r2SCAN with HSE06 band edges gives As-site P in As₄Ca₃Ge₂ in P2₁/c, #14 (Wyckoff site 4e at 0.03, 0.69, 0.22, growth conditions giving the lowest defect formation energy) a formation energy with Fermi level in mid gap of 0.03 eV.